Computed values

Sr2CaBN3 (P4/mmm) was studied in PET-OMAD-S (machine-learned potential), where its unit cell volume (Z = 1) equals 112.7 Å³. V3WRu2 (Cmmm, #65) was studied in r2SCAN, where its unit cell volume equals 328.6 Å³, its number of atoms in the cell equals 24 and its volume per atom equals 13.69 Å³. Within r2SCAN, KAlGe2P4 (I-4m2) is found to have a unit cell volume (16 atoms) of 356.2 Å³. CuAlSTe (Pmm2, #25) was studied in PBEsol (remark: doubtful: it relaxed to a cell whose proportions differ from the given one's by over 8%), where its unit cell volume equals 88.67 Å³, its number of atoms in the cell equals 4 and its volume per atom equals 22.17 Å³. Cu2ZnO4 (I41/amd, #141) was studied in r2SCAN+U, where its unit cell volume (28 atoms) equals 304.6 Å³. BaVO2S (Pmm2, #25) was studied in PBE, where its unit cell volume (Z = 1) equals 88.92 Å³. VCuSn4 (P4/mcc, #124) was studied in r2SCAN, where its unit cell volume (12 atoms) equals 246.4 Å³. Within r2SCAN, HfTa2O7 (Pnna, #52) is found to have a unit cell volume of 488.4 Å³, a number of formula units Z of 4 and a volume per atom of 12.21 Å³. Hf2CSi (Pmn21) was studied in PET-OMat-S (machine-learned potential), where its unit cell volume (Z = 2) equals 129.5 Å³. Hf2CuIn (P4/mmm, #123) was studied in r2SCAN, where its unit cell volume equals 75.68 Å³ and its number of atoms in the cell equals 4. Within r2SCAN+rVV10+SOC, Pt10CdSbSi2 (I4/mmm, #139) is found to have a unit cell volume (Z = 2) of 440.3 Å³ and a volume per atom of 15.72 Å³. Sr2Cu2SSeF2 (P4mm, #99) was studied in PBEsol, where its unit cell volume equals 135.2 Å³, its number of formula units Z equals 1 and its volume per atom equals 16.91 Å³. Within HSE06, NaAgMoO4 (Imma) is found to have a unit cell volume of 398.2 Å³ and a number of formula units Z of 4. Ti4SnSe8 (R-3m, #166) was studied in r2SCAN, where its unit cell volume (hexagonal axes, Z = 3) equals 955.9 Å³. lithium iron phosphate (LiFePO4) (Pnma, #62) was studied in PBEsol, where its unit cell volume equals 285.6 Å³ and its number of formula units Z equals 4. Within r2SCAN, Sr3Cd2P4 (C2/m) is found to have a unit cell volume of 447.6 Å³ and a number of atoms in the cell of 18.